First-principles data

Zr-Cu amorphous alloy (50 at.% Cu, balance Zr)
functional: r2SCAN meta-GGA
remark: a learned potential made the glass; this method failed its lab check
total thermal conductivity at 300 K: 4.93 W/(m K)
electronic thermal conductivity at 300 K: 4.30 W/(m K)
vibrational thermal conductivity at 300 K: 0.64 W/(m K)